compound	theory	remark	n-type doping limit below the CBM [eV]
thortveitite-type Sc2Ge2O7	r2SCAN with HSE06 band edges	The perfect crystal gains by a distortion that a defect or a carrier set off in another calculation, so it is probably unstable at 0 K, and these numbers are for the undistorted form	2.11